Computed values

1. TiVMoCo(110) surface (space group P4mm), film thickness 10.6 Å: LDA density of states within about 0.2 eV of the Fermi level 1.123 states/eV per atom
2. Sc4CdCu2Zn (space group R-3m), (0001)-plane biaxial strain: +1.5%: r²SCAN+D3(BJ)-ATM density of states within about 0.2 eV of the Fermi level 0.716 states/eV per atom, energy relative to the unstrained cell 4.785 meV/atom, mean in-plane stress, positive in tension 2.710 GPa